Formula & Space group & Case & Method & Result \\
\hline
ZrScSb & I4/mmm, no. 139 & spin-unpolarized & r²SCAN & density 6.37 g/cm³; cohesive energy 4.83 eV/atom; states at Fermi level 0.656 per eV per atom \\
SrHI$_3$O$_9$ & P2$_1$/c, no. 14 & - & r2SCAN+rVV10 & formation energy -0.97 eV/atom \\
AgScO$_2$(0001)/CuInS$_2$(101) & - & - & r2SCAN+rVV10 & work of separation 1.46 J/m²; shortest distance across 1.89 Å; interface dipole -1.61 eV \\
ZnBeSi2N4 & I-4 & holes & HSE06 + spin-orbit coupling & Seebeck coefficient at 300 K (doping 1e+18 per cm³) 708 μV/K; Seebeck coefficient at 300 K (doping 1e+19 per cm³) 510 μV/K; Seebeck coefficient at 300 K (doping 1e+20 per cm³) 317 μV/K; Seebeck coefficient at 300 K (doping 1e+21 per cm³) 160 μV/K \\